According to r²SCAN, of the electrons alone, at long wavelengths, Ba2TiSi2O8 (P4bm) has an index of refraction (n) of 1.778 and a birefringence magnitude of 0.030. In experiments on Ba2TiSi2O8 (P4bm), the refractive index is 1.775 (fresnoite) and the size of the birefringence is 0.01 (fresnoite, single crystal, at 589 nm, synthetic). At the DFT-PBE level, Tl4CsF5 (No. 87) shows a computed minimum direct energy gap of 3.21 eV. At the PBE+D3(BJ) level, a two-dimensional (2D) nanosheet of Sb2S3 (No. 12) (1 ML) shows a cleavage energy of 0.31 J m-2. According to r²SCAN+rVV10, the (10-11) surface of CsLuTe2 (P-3m1) (remark: may be polar) has a specific surface energy of 0.57 J m-2. At the DFT (r2SCAN) level, CuLa2Br (No. 166) (spin polarization neglected) shows a density ρ of 5.94 g/cm³, a cohesive energy of 4.09 eV/atom and a DOS at E_F of 0.86 per eV per atom. According to r²SCAN+rVV10, BaSi2S5 (No. 5) has a density ρ of 3.11 g/cm³, an energy above the lowest-energy combination of other phases of 22 meV per atom and a cohesive energy of 4.67 eV/atom. According to r²SCAN, for the best-conducting or the mean polarisation, Sc2Ir6C (Fm-3m) has a lowest plasmon energy for the electric field along the most conductive direction or averaged over directions of 14.21 eV. According to phonons alone in PBEsol, at 300 K, InAg5Li2 (No. 123) has an electronic mean free path ℓ at T = 300 K of 20.3 nm. According to DFT (r2SCAN), CsBO2 (No. 36) has a density ρ of 3.97 g/cm³, an energy above the lowest-energy combination of other phases of 43 meV per atom and a cohesive energy of 5.52 eV/atom. Experiment gives CsBO2 (cubic) a density of 3.7 g/cm³ (approximate). At the VASP (PBEsol with hybrid band edges) level, CuGaSe2 containing 10^20.7 Zn atoms/cm³, grown at 650 °C, anion richness 1 (0 = anion-poor, 1 = anion-rich) and copper share 0.75 (remark: a lower limit) shows a log10 dopant solubility [cm^-3] of 21.50. At the r²SCAN+rVV10 level, HfRbSe2 (No. 166) shows a V/N of 25.8 Å³ per atom. According to DFT (r2SCAN), Li2NbReAl2 (P4/nmm) has a largest site-resolved magnetic moment of 0.05 Bohr magnetons, a saturation magnetic polarisation J_s of 0.03 T, a Fermi-level spin polarization magnitude of 7 % and an energy gain of the FM state over the most stable alternative spin configuration of 3 meV per magnetic atom.